Calculated properties

We ran r²SCAN on EuPtGe3 [I4mm] and found that its bulk modulus B_0 is 95 GPa. When Cr2CdC [R3m] is calculated with r²SCAN, the polycrystalline longitudinal sound velocity is 5.304 km/s, the polycrystalline transverse sound velocity is 2.946 km/s and the Debye temperature from elastic wave velocities is 416.7 K. We ran PET-OMat-S (machine-learned potential) on HfNb2 [Cmcm] and found that its formation energy per atom is 0.05 eV/atom. We ran HSE on Ag2HgBr3Cl [Cm] and found that its theoretical E_g^dir is 1.95 eV, its theoretical band gap in the presence of spin-orbit coupling is 1.90 eV and its theoretical minimum direct band gap with spin-orbit coupling is 1.92 eV. When ordered Cd0.5Hg0.5Se0.25Te0.75 [R3m] is calculated with r²SCAN (remark: without LO-TO splitting), the highest Γ-point phonon frequency is 179 cm^-1. We ran r2SCAN+U on LiNbO3-type manganese metastannate and found that its maximum magnetic moment on an individual atom is 4.18 μ_B, its net magnetization is 0.00 T and its energy gain of the FM state over the most stable alternative spin configuration is -17 meV per magnetic atom. When TaNb2 [Cmmm] is calculated with r²SCAN, the ħω_p is 7.60 eV, the Fermi-surface rms average of v_F is 5.43 ×10⁵ m/s, the ρ_0λ product is 4.94 ×10⁻¹⁶ Ω m², the lowest Drude plasma frequency is 7.13 eV, the Drude plasma energy (maximum over directions) is 8.37 eV and the figure of merit ρλ along the optimal transport axis is 4.07 ×10⁻¹⁶ Ω m². We ran r2SCAN with HSE06 band edges on a NiGe/AlGaAs2(001) Schottky contact (remark: this method failed a lab check: a barrier's change between two contacts on one III–V crystal; this method failed a lab check: a barrier's change between two nitrides or other such compounds on Si or Ge) and found that its electron barrier height is 0.881 eV and its hole barrier height is 0.858 eV. When the (01-13) facet of Ca4Cd2As2Se3 [P-3m1] is calculated with r2SCAN+rVV10, the E_surf is 0.57 J/m2. When HfFe4B2 [P42/mnm] is calculated with r²SCAN, the formation energy per atom is -0.31 eV/atom. When Na11BiSn4O16 [P2] is calculated with r2SCAN+rVV10, the shear modulus is 56 GPa and the E-modulus is 139 GPa. When V3Mn2Al [P4mm] is calculated with r²SCAN, the optical dielectric constant (real part, 633 nm) is 8.0 and the absorptive part ε_2 of the complex permittivity for 633 nm light is 23.